First-principles data

* AgSn₄ [#125], (101)-oriented surface, 4.4 Å film: LDA (remark: doubtful: it includes the strain energy of another functional's geometry) surface formation energy 0.61 J/m^2